{"compound": "orthorhombic PdPt6Ag", "space_group": "Amm2, #38", "method": "DFT-r2SCAN", "DOS at E_F with SOC [per eV per atom]": 1.35}